DFT results

* MoMnAs (F-43m): DFT-r2SCAN unit cell volume 176.4 Å³, number of atoms in the cell 12
* Fe4Co2NiIr (P4/mmm): DFT-r2SCAN unit cell volume (Z = 1) 96.48 Å³, volume per atom 12.06 Å³
* HfRuB (P-62m): DFT-PBEsol unit cell volume 114.2 Å³, number of formula units Z 3, volume per atom 12.69 Å³
* AuNCO (R-3): r2SCAN+D3(BJ) unit cell volume (hexagonal axes) 1247 Å³, number of atoms in the cell 72
* Li2W2O7 (P2_1/c): DFT-r2SCAN unit cell volume 550.4 Å³, number of formula units Z 4, volume per atom 12.51 Å³
* ZrSi (Fm-3m): DFT-PBEsol unit cell volume (8 atoms) 152.9 Å³, volume per atom 19.11 Å³
* PtAg3 (Pm-3m): DFT (LDA) unit cell volume 62.59 Å³, number of formula units Z 1
* AuAg6 (R-3): PET-OMat-S (machine-learned potential) unit cell volume (hexagonal axes) 375.0 Å³, number of atoms in the cell 21
* CsNb3O8 (Cmcm): DFT-r2SCAN unit cell volume 788.6 Å³, number of formula units Z 4
* La3Re2O10 (C2/m): DFT-r2SCAN unit cell volume (30 atoms) 399.9 Å³
* ThNi2Si (P6_3/mmc): DFT-r2SCAN unit cell volume (8 atoms) 133.1 Å³, volume per atom 16.64 Å³
* SrNiO3 (P6_3mc): DFT-r2SCAN unit cell volume 119.7 Å³, number of formula units Z 2
* Zr2GeSiO8 (I-4): WC unit cell volume 243.9 Å³, number of formula units Z 2
* Zr3VCN3 (P4/mmm): DFT-r2SCAN (remark: not the ground state) unit cell volume 93.58 Å³, number of atoms in the cell 8, volume per atom 11.70 Å³
* Ag2CdGeS4 (I-42m): vdW-DF3-opt2 unit cell volume 367.2 Å³, number of atoms in the cell 16, volume per atom 22.95 Å³
* Ag2PdO2 (Immm): DFT-r2SCAN unit cell volume (Z = 2) 133.2 Å³, volume per atom 13.32 Å³